| crystal | space group | theory | result |
|---|---|---|---|
| Sn<sub>2</sub>BaSb<sub>2</sub> | Pnma | r2SCAN+rVV10 | unit cell volume 677.2 Å³; number of formula units Z 4; volume per atom 33.86 Å³ |
| Co<sub>2</sub>RhRu | P2/m | MACE-MPA-0 (machine-learned potential) | unit cell volume (4 atoms) 52.33 Å³; volume per atom 13.08 Å³ |
| Pt2Xe3F14 | P-1 | r2SCAN+D4 | unit-cell volume 368.8 Å³; number of formula units Z 1 |
| ZrLaNO<sub>2</sub> | Imma | DFT-PBEsol | cell volume V (20 atoms) 277.2 Å³ |
| Si<sub>3</sub>GeO<sub>8</sub> | P3 | MACE-MPA-0+D3(BJ) (machine-learned potential) | unit-cell volume 194.8 Å³; number of atoms in the cell 12; volume per atom 16.23 Å³ |
| Ag<sub>4</sub>TeSe<sub>5</sub> | I4/m | DFT-r2SCAN | unit-cell volume 437.2 Å³; number of atoms in the cell 20 |
| cyanospinel potassium tetracyanozincate | - | DFT-r2SCAN | volume of the conventional unit cell 1957 Å³; number of formula units Z 8 |
| In<sub>2</sub>W<sub>3</sub>O<sub>12</sub> (indium tungstate) | Pbcn | PET-MAD-S 1.6 (machine-learned potential) | unit cell volume 1269 Å³; number of formula units Z 4; volume per atom 18.66 Å³ |
| 1T-niobium diselenide | - | GFN1-xTB (tight binding) | unit-cell volume 51.78 Å³; number of atoms in the cell 3 |
| Bi<sub>2</sub>Au<sub>3</sub>Cs<sub>3</sub> | C2/m | DFT-r2SCAN | conventional cell volume (Z = 4) 1367 Å³ |
| W<sub>5</sub>ZrN<sub>6</sub> | C2/m | DFT-PBE | cell volume 265.5 Å³; number of formula units Z 2 |
| Al<sub>2</sub>FeReTa<sub>2</sub> | Cmcm | DFT-r2SCAN | volume of the unit cell (24 atoms) 359.8 Å³ |